Compound & Symmetry & System & Method & Surface energy σ [J/m2] \\
\hline
Ta$_{3}$Mo & Pmma, no. 51 & (1 0 0) surface plane, slab thickness = 9.2 Å & EAM (force field) & 2.07 \\
V$_{2}$Mo$_{3}$H & I$\bar{4}$m2, no. 119 & (0 0 1) surface plane & DFT (PBEsol) & 2.95 \\